First-principles data

Compound & Symmetry & Theory & Calculated onset above band gap [eV] & Onset of direct absorption at 10 per μm [eV] & Direct absorption at 589 nm [per μm] & Efficiency of an ideal solar cell 0.5 μm thick by direct absorption [%] \\
\hline
hexagonal CmCd₃P₃ & #194 & r²SCAN shifted to the HSE06 gap & 0.46 & 2.07 & 12 & 23.0 \\